DFT results

PBE0 run on Sc2Co [I4/mcm] finished: total magnetic moment = 0.01 μB per formula unit
r2SCAN run on Sc2Ir5GeB2 [P4/mbm] finished: total magnetic moment = 0.00 μB per formula unit